Calculated properties

r²SCAN+rVV10 run on C8H22CeCl3O3 (P-1) finished: 45 component of the elastic stiffness tensor in Voigt notation = -0.4 GPa, 46 component of the elastic stiffness tensor in Voigt notation = -1.0 GPa, 56 component of the elastic stiffness tensor in Voigt notation = 0.9 GPa
r2SCAN run on Pt3Zr2Hf3 (P63/mcm) finished: density of states at the Fermi level = 0.66 per eV per atom
HSE06+D3 run on rubidium trifluoromethanolate (P21/c) finished: calculated minimum direct energy gap = 8.25 eV, density = 3.05 g/cm^3, signed distance to the hull of all other phases (positive above) = -2 meV per atom
r2SCAN run on L21 InPt2Sc, neutral Sc-site vacancy (VSc), Sc-rich finished: formation enthalpy = 3.5 eV
r2SCAN run on Zn3Hf(110) surface (Fm-3m) finished: surface formation energy = 1.1 J m⁻²
r2SCAN run on Ir3Rh2Ba2B4 (Fmmm) finished: barium 5d density of states at the Fermi energy per eV per barium atom = 0.18, rhodium 4d density of states at the Fermi energy per eV per rhodium atom = 0.41, iridium 5d density of states at the Fermi energy per eV per iridium atom = 0.27, boron 2p density of states at the Fermi energy per eV per boron atom = 0.29
MACE-MPA-0 (machine-learned potential) run on Hf4C3S (R-3m), neutral interstitial H (H(i)), 32-atom cell, from the pure elements finished: formation enthalpy = 1.2 eV
PBEsol run on WGe2 (I4/mmm), +1.2% biaxial strain in the (001) plane finished: density of states within about 0.2 eV of the Fermi energy = 0.269 states/eV per atom, average band velocity magnitude at EF = 4.426 10⁵ m/s, E_strain = 5.439 meV per atom, average in-plane stress (tensile positive) = 4.891 GPa
r²SCAN shifted to the HSE06 gap run on scandium tungstate (Pbcn) finished: refractive index for 589 nm light polarised parallel to the a-axis = 1.81, index of refraction along b at a wavelength of 589 nm = 1.82, RI at 589 nm (along c) = 1.81
r2SCAN run on Al3PtIr2Zr3 (P-62m) finished: ρλ product along the least favorable axis = 49.9 ×10⁻¹⁶ Ω m²
HSE06 run on Heusler SnCo2Hf finished: calculated band gap = 0.0 eV
r2SCAN run on Pd5Ag2Au4 (P-1) finished: mean net atomic charge of Pd from Bader analysis = 0.02 e, mean net atomic charge of Ag from Bader analysis = 0.23 e, mean net atomic charge of Au from Bader analysis = -0.14 e